DFT results

crystal; space group; method; result
NaScBi₂O₆; R3, no. 146; PBEsol; "cell volume (hexagonal axes, Z = 3) 421.5 Å³; volume per atom 14.05 Å³"
CaPbTi₂O₆; P4/mmm, no. 123; PET-OMat-S (machine-learned potential); "cell volume 121.3 Å³; number of atoms in the cell 10"
indium arsenide; Cmcm, no. 63; PBEsol; "cell volume (Z = 12) 548.8 Å³; volume per atom 22.87 Å³"
ordered Si₁.₅Ge₀.₅Ta; F222, no. 22; PBE; "cell volume 396.6 Å³; number of atoms in the cell 24"
Ca3MgPNI2; Pm; PET-MAD-S 1.6+D3(BJ) (machine-learned potential); "cell volume 195.5 Å³; number of atoms in the cell 8"
PtSn4; Ccce; PBEsol; cell volume (Z = 4) 469.4 Å³
TiGe; P2₁3, no. 198; PET-OMat-S (machine-learned potential); cell volume (Z = 4) 131.9 Å³
Cs₂CdCl₂Br₂; I4/mmm, no. 139; PBE0; "cell volume (14 atoms) 512.8 Å³; volume per atom 36.63 Å³"
SrHgOTe; Cmcm, no. 63; PBE; "cell volume 469.8 Å³; number of atoms in the cell 16"
BaCa₂Zn₁₁; Immm, no. 71; PBEsol; cell volume (28 atoms) 515.1 Å³
Sn3Sb5; R-3m; r2SCAN; "cell volume (hexagonal axes, Z = 6) 1438 Å³; volume per atom 29.96 Å³"
W3MoCu2Co10; P4/mmm; PBEsol; cell volume (16 atoms) 182.2 Å³